PBEsol+D3(BJ)+U run on MgZnO2 [Cmmm], +0.5% biaxial strain parallel to (001) finished: ΔE vs. the undeformed cell = 0.140 meV per atom, average in-plane stress (tensile positive) = 0.645 GPa
CHGNet 0.3.0 (machine-learned potential) run on wakefieldite (yttrium orthovanadate), -4.5% biaxial strain parallel to (001) finished: ΔE vs. the undeformed cell = 37.62 meV per atom, average in-plane stress (tensile positive) = -10.32 GPa